First-principles data

## Ba$_2$H$_3$I (P-3m1), T = 300 K
DFT-r2SCAN results
a-axis lattice thermal conductivity: 2.1 W/(m·K)
lattice thermal conductivity along [010]: 2.1 W/(m·K)
phonon thermal conductivity parallel to c: 2.3 W/(m·K)

## Bi$_{12}$SnO$_{20}$ (I23), N$_\text{O}$ defect, direct coordinates 0.39 0.39 0.39, Wyckoff symbol 8c
DFT-HSE06 results
remark: further charges may be stable
(3+/-) CTL above the VBM: 1.40 eV
(3+/-) CTL below the CBM: 2.11 eV

## LuTaN$_2$O (Fmm2)
DFT-PBEsol results
formation enthalpy: -1.9 eV/atom

## ordered In$_{0.25}$Al$_{0.75}$N (Cm), Mg$_\text{In}$ defect, in equilibrium with the competing phases the host would decompose into
r2SCAN with HSE06 band edges results
remark: further charges may be stable
ΔE$_f$(q = 0) with the Fermi energy at the VBM: 1.21 eV
ΔE$_f$(q = -1) with the Fermi energy at the VBM: 1.87 eV

## AlNb$_4$Mo$_5$ (P4/mmm)
DFT-r2SCAN results
density of states N(E) averaged over approximately E$_F$ ± 0.2 eV: 0.755 states/eV per atom

## ZnInBr$_3$ (P1)
r2SCAN+rVV10 shifted to the HSE06 gap results
direct-transition absorption onset at α = 1 × 10⁴ cm⁻¹: 3.76 eV
computed absorption onset relative to the band gap: 0.06 eV
direct-transition absorption onset at α = 10 × 10⁴ cm⁻¹: 4.12 eV
direct contribution to the absorption coefficient at 589 nm: 0.00 per μm
ideal solar cell efficiency for a 0.5 μm thick absorber with direct absorption only: 0.4 %

## ZrGe2 (Cmcm)
DFT-r2SCAN results
λ⟨ω²⟩ (r2SCAN, with any SOC correction): 135 meV²
α²F-weighted log-average phonon energy from r2SCAN, including any correction for SOC: 19.5 meV

## NiVO$_4$ (Cm)
r2SCAN+U shifted to the HSE06 gap results
long-wavelength index of refraction: 3.03
optical permittivity ε$_{opt}$: 9.20
refractive index at a wavelength of 589 nm: 3.57
long-wavelength birefringence: 0.630
optical anisotropy Δn (589 nm): 0.527
direct-transition absorption onset at α = 1 × 10⁴ cm⁻¹: 1.60 eV

## In$_3$P$_2$As (C2)
DFT-PBEsol results
volume: 26 Å³ per atom

## Ta$_4$Nb$_4$Pd (I4/mmm)
DFT-r2SCAN results
5d-projected electron count per Ta site in the occupied bands: 3.9
occupied Ta 5d band centre relative to E$_F$: -2.01 eV
4d-projected electron count per Nb site in the occupied bands: 4.3
occupied Nb 4d band centre relative to E$_F$: -1.76 eV
4d-projected electron count per Pd site in the occupied bands: 9.1
occupied Pd 4d band centre relative to E$_F$: -4.15 eV

## Sc$_5$As$_2$(31-1) surface (C2/c)
DFT-r2SCAN results
γ$_{surf}$: 1.2 J m⁻²

## Ba$_4$SrRu$_3$O$_{12}$ (P6$_3$mc)
DFT-r2SCAN results
in-plane (ab) electron effective mass: 9.5 mₑ
electron mass parallel to the c-axis: 13 mₑ

## LaFeGe$_3$ (I4mm)
DFT-r2SCAN results
density of states at the Fermi level: 0.32 per eV per atom

## RaNi$_2$(AsO$_4$)$_2$ (R-3)
r2SCAN+U results
computed energy band gap: 3.7 eV

## cubic Sc2O3 (Ia-3), Dy on Sc's site, site 24d at 0.29 0 0.25, in the growth that favours it most
r2SCAN with HSE06 band edges results
formation energy for E$_F$ in the middle of the band gap: 0.41 eV

## CaCuAs (P-62m)
DFT-r2SCAN results
crystallographic density D$_x$: 5.233 g/cm3
average nearest-neighbor distance: 2.733 Å
a-axis length: 6.837 Å
lattice constant c: 4.199 Å
closest interatomic contact involving copper: 2.654 Å